Calculated properties

Compound	Space group	Functional	Result
C6H11NO5	P1	r²SCAN+D3(BJ)	unit cell volume (Z = 1) 182.1 Å³
Sc3Pd2Ru	P4/mmm	MACE-MPA-0 (machine-learned potential)	unit cell volume 105.3 Å³; number of formula units Z 1